According to r2SCAN, La3Ni2Ga3 (space group C2/m) has a formation energy per atom of -0.59 eV per atom.
At the WC level, ordered SnW0.5Mo0.5S4 (space group P3m1) (remark: doubtful: it includes the strain energy of another functional's geometry) shows a formation energy per atom of -0.43 eV per atom.
According to r2SCAN, YCu2Zn10 (space group Fmmm) has a formation energy per atom of -0.22 eV per atom.
At the r2SCAN level, MgHfZr2 (space group P4/mmm) shows a formation energy per atom of 0.00 eV per atom.
According to rSCAN, TaWCo4 (space group P-3m1) (remark: doubtful: it includes the strain energy of another functional's geometry) has a formation energy per atom of 0.06 eV per atom.
According to r2SCAN, NaLiCuOF2 (space group P-1) has a formation energy per atom of -2.25 eV per atom.
At the LDA level, WHfSSe2Te (space group P3m1) (remark: doubtful: it includes the strain energy of another functional's geometry) shows a formation energy per atom of -0.80 eV per atom.
According to r2SCAN+U, Cs3UF7 (space group Cm) has a formation energy per atom of -3.49 eV per atom.
According to r2SCAN+U, Li3CoO3 (space group P-1) has a formation energy per atom of -1.76 eV per atom.
According to r2SCAN+rVV10, HgZnSe2 (space group R3m) has a formation energy per atom of -0.50 eV per atom.
According to PBEsol, Mg5HgSSe5 (space group R3) has a formation energy per atom of -1.07 eV per atom.
At the PBEsol level, NbPtPd4 (space group Cmmm) shows a formation energy per atom of -0.42 eV per atom.
According to HSE06, ordered Hf1.5Ti0.5ON2 (space group Ibca) has a formation energy per atom of -2.20 eV per atom.
At the LAK level, W2TaMo3 (space group P2/m) (remark: doubtful: it includes the strain energy of another functional's geometry) shows a formation energy per atom of -0.04 eV per atom.
At the MACE-MPA-0 (machine-learned potential) level, Np2Pt2Sn (space group P4/mbm) shows a formation energy per atom of -0.51 eV per atom.
According to r2SCAN+rVV10, Pb2CeS4 (space group Pbam) has a formation energy per atom of -1.22 eV per atom.
At the r2SCAN+rVV10 level, Na4PoS (space group I41/amd) shows a formation energy per atom of -1.07 eV per atom.
At the r2SCAN level, Sr2VO4Cl (space group Pbcm) shows a formation energy per atom of -3.12 eV per atom.
According to RPA@r2SCAN, LaPdAs (space group F-43m) has a formation energy per atom of -1.14 eV per atom.
According to r2SCAN+rVV10, MnUTe3 (space group Cmcm) has a formation energy per atom of -0.83 eV per atom.
At the r2SCAN+rVV10, corrected for spin-orbit coupling level, CuAlTe2 (space group I-42d) shows a formation energy per atom of -0.39 eV per atom.
At the r2SCAN level, PrIrIn5 (space group P4/mmm) shows a formation energy per atom of -0.52 eV per atom.
According to AM05, NaGeSb (space group R3m) (remark: doubtful: it includes the strain energy of another functional's geometry) has a formation energy per atom of -0.17 eV per atom.
According to r2SCAN+U+rVV10, NaW6CCl18 (space group P1) has a formation energy per atom of -0.94 eV per atom.
According to r2SCAN+rVV10, Sr3RhBi3 (space group C2/m) has a formation energy per atom of -0.80 eV per atom.
According to HSE06, MgMnSTe (space group P4/mmm) (remark: not the ground state; doubtful: it includes the strain energy of another functional's geometry) has a formation energy per atom of -0.92 eV per atom.
In the lab, FeSi2 (Cmce) shows a formation enthalpy of -19.4 kcal/mol (β-lebeauite, 298 K). At the AM05 level, FeSi2 (space group Cmce) shows a formation energy per atom of -0.59 eV per atom.
At the r2SCAN level, La7Rh17P12 (space group C2/m) shows a formation energy per atom of -1.21 eV per atom.
According to r2SCAN, La3Ru2Cu (space group P4/mmm) has a formation energy per atom of -0.14 eV per atom.
At the r2SCAN+rVV10 level, RbGaSnTe3 (space group Cmcm) shows a formation energy per atom of -0.63 eV per atom.
According to r2SCAN, Ca2Ru2SnSi (space group P4mm) has a formation energy per atom of -0.57 eV per atom.
At the rev-vdW-DF2 level, H4SnNCl3 (space group R3) shows a formation energy per atom of -0.80 eV per atom.